Q: What does r2SCAN give for TlCuMnTeSe2 (space group P21/m)?
A: The magnetic moment is 3.15 μB per formula unit.